Computed values

Ca2PtZn (Amm2) / BLYP / cell volume (Z = 2): 206.1 Å³ / volume per atom: 25.76 Å³
ordered Hg0.5Zn0.5S (R3m) / PET-MAD-S 1.6+D3(BJ) (machine-learned potential) / cell volume (hexagonal axes, 12 atoms): 267.4 Å³
Na2ThSb2 (P-3m1) / HSE06 / cell volume (Z = 1): 157.7 Å³
Mo3Tc4RuAl2 (P4/mmm) / PBEsol / cell volume: 142.9 Å³ / number of formula units Z: 1 / volume per atom: 14.29 Å³
K2LiGa3F12 (R-3m) / r2SCAN / cell volume (hexagonal axes, 54 atoms): 769.5 Å³
VHg (P21/m) / PBEsol / cell volume: 68.83 Å³ / number of formula units Z: 2 / volume per atom: 17.21 Å³
CrRuIrGa (R3m) / r2SCAN / cell volume (hexagonal axes, Z = 3): 161.5 Å³
NaBe3NiF9 (P-6c2) / PBE+U / cell volume (28 atoms): 346.1 Å³